First-principles data

vdW-DF3-opt2 predicts that HfMo2O8 (C2/m) has a cell volume V of 323.8 Å³ and a number of formula units Z of 2. WC gives RbLi2P (R-3m) a cell volume V (hexagonal axes) of 281.4 Å³, a number of atoms in the cell of 12 and a volume per atom of 23.45 Å³. r2SCAN predicts that Rb2HfCl4Br2 (I4/m, No. 87) has a cell volume V (18 atoms) of 566.4 Å³. LDA gives AuAlSTe (R3m, No. 160) a cell volume V (hexagonal axes) of 293.7 Å³, a number of atoms in the cell of 12 and a volume per atom of 24.48 Å³.